We ran r²SCAN shifted to the HSE06 gap on AcBeBrF₄ in #12 and found that its photon energy hν at the 1 per micron onset of direct absorption is 5.89 eV, its calculated onset–gap separation (E_onset − E_gap) is 0.60 eV, its photon energy hν at the 10 per micron onset of direct absorption is 6.94 eV, its α at 589 nm (direct transitions only) is 0.00 per μm and its η_max of an ideal 0.5 μm thick solar cell (direct transitions only) is 0.0 %.
We ran HSE06 hybrid DFT on aluminum at the zinc position in MgS₂Zn in #115 and found that its trap level Et − Ev (0/+) is 3.75 eV and its trap depth Ec − Et (0/+) is 0.06 eV.
We ran r2SCAN meta-GGA on C₃GeSi₃Sn in #8 (+1% (010) biaxial strain) and found that its strain energy per atom is 2.897 meV/atom and its ⟨σ∥⟩ (tension positive) is 3.399 GPa.
When rock-salt ErP is calculated with r2SCAN meta-GGA, the temperature coefficient of resistivity at room temperature is 0.41 % per K, the ρ(77 K) is 2.2 μΩ-cm, the 8 nm wire resistivity at room temperature along the best of three axes is 100 μΩ-cm, the current-weighted MFP at room temperature is 29 nm, the Drude relaxation time at room temperature is 42 fs and the electronic thermal conductivity from the Wiedemann–Franz law at room temperature is 26 W/(m K).
We ran r2SCAN meta-GGA on Tb2FeSi2 in C2/m and found that its free-carrier plasma energy without interband screening is 1.28 eV, its lowest bare plasma energy over all polarisations is 1.04 eV, its lowest bulk plasmon energy is 15.78 eV, its absorptance averaged over the solar spectrum in the opaque limit is 50 %, its fraction of daylight transmitted by a 10-nm-thick film is 29 % and its width of the photon-energy range with hyperbolic dispersion is 0.00 eV.
When a (0 0 1)-oriented LaPd₄Sn₆ surface in #121 (15.0 Å thick film) is calculated with r²SCAN+D3(BJ), the E_vac − EF is 4.36 eV.
When K₃ORb₃Se₂ in #42 is calculated with HSE06 hybrid DFT, the calculated Eg is 2.15 eV.
We ran r²SCAN+rVV10 on Si₃N₄(101̄0) (P31c) on a Ba₂NF(101̄4) (R3̄m) substrate and found that its separation work is 2.35 J/m², its minimum atom–atom distance between film and substrate is 1.65 Å and its interfacial dipole energy is 2.35 eV.
When Cu₂FPSe₄ in #20 is calculated with r²SCAN+rVV10, the formation energy from the elements is -0.54 eV/atom.
We ran r²SCAN+rVV10 on the (100) surface of VO2F in Pnma and found that its valence band maximum below the vacuum level is 9.49 eV.
When Au10SnGe in P-1 is calculated with DFT-LDA, the N(E) within ~0.4 eV of EF is 0.326 states/eV per atom.
We ran r²SCAN+rVV10 shifted to the HSE06 gap on Br₈H₂NaOs in #12 and found that its calculated onset–gap separation (E_onset − E_gap) is 0.07 eV, its photon energy hν at the 10 per micron onset of direct absorption is 1.86 eV, its α at 589 nm (direct transitions only) is 22 per μm and its η_max of an ideal 0.5 μm thick solar cell (direct transitions only) is 27.8 %.
We ran r²SCAN+U on KPuCl5 in C2/c and found that its energy above hull (E_hull) is 39 meV/atom and its mass per unit volume is 3.17 g/cm³.
We ran r2SCAN meta-GGA on O₅SrTeZn in #15 and found that its magnitude of the Zn quadrupole coupling constant is 8.35 MHz, its highest NQR transition frequency for Zn is 2.41 MHz, its Vzz at the Te nucleus is 16.7 ×10²¹ V/m² and its tellurium electric field gradient (EFG) asymmetry parameter is 0.26.
We ran r2SCAN meta-GGA on ErTl in #221 (remark: metallic, and in good metals electrons carry most of the heat) and found that its B/G ratio is 3.28, its longitudinal sound velocity vL is 2.74 km/s, its sound velocity vT (shear mode) is 1.28 km/s, its average sound velocity is 1.44 km/s, its Debye temperature is 144 K and its minimum lattice contribution to the thermal conductivity is 0.33 W/(m K).
We ran r2SCAN meta-GGA on Pd₂Rh₂Y₇ in #44 and found that its Vzz at the Rh nucleus is -7.62 ×10²¹ V/m² and its rhodium electric field gradient (EFG) asymmetry parameter is 0.72.